Computed values

According to PBEsol, Y4SeS3Te2 (space group C2) has a formation energy of -1.86 eV/atom. At the HSE06 level, SrMgNiPdSi2 (space group P2/m, monoclinic) (remark: doubtful: it includes the strain energy of another functional's geometry) shows a formation energy of -0.61 eV/atom. According to r²SCAN, Ti2VCN2 (space group I4/mmm, tetragonal) has a formation energy of -1.49 eV/atom. At the r²SCAN level, Y2SiSe (space group I4_1/amd, tetragonal) shows a formation energy of -1.53 eV/atom. According to HSE06+D3, CsCuZrS3 (space group Cmcm, orthorhombic) has a formation energy of -1.50 eV/atom. According to PBEsol, FeNi2Co9N3 (space group P-3m1, trigonal) has a formation energy of -0.04 eV/atom. According to AM05, SrB6 (space group Pm-3m, cubic) has a formation energy of -0.43 eV/atom. As measured, it has a formation enthalpy of -50.4 kcal/mol, or -0.312 eV/atom (298 K). At the r²SCAN+rVV10 level, Na4Y3InSe8 (space group R-3m) shows a formation energy of -1.73 eV/atom. According to LDA, Sn4CdTe5 (space group I4/m, tetragonal) (remark: doubtful: it includes the strain energy of another functional's geometry) has a formation energy of -0.27 eV/atom. According to rVV10, η-Hf3N2 (space group R-3m) has a formation energy of -1.45 eV/atom. According to r²SCAN, MgCdS2 (space group P4/mmm, tetragonal) has a formation energy of -1.19 eV/atom. At the PBEsol level, Y2ScGaN4 (space group Pmmm) shows a formation energy of -1.34 eV/atom. At the r²SCAN level, Ti2MnPdPt2Al2 (space group P-4m2) shows a formation energy of -0.83 eV/atom. According to MACE-MPA-0 (machine-learned potential), Mg2KInS4 (space group I-42m, tetragonal) has a formation energy of -1.10 eV/atom. According to OFR2, MnSi2 (space group P4/mmm, tetragonal) has a formation energy of -0.31 eV/atom. At the r²SCAN level, Y3Bi5O12 (space group I-43m, cubic) shows a formation energy of -2.28 eV/atom.